{"formula": "Ta₂Fe₃Si", "sg": "P6₃/mmc, hexagonal", "xc": "r²SCAN", "shear elastic modulus [GPa]": 126, "Young modulus [GPa]": 313, "Poisson's ratio": 0.24, "calculated density [g cm⁻³]": 11.7, "bulk modulus (K) [GPa]": 200, "universal elastic anisotropy index": 0.23}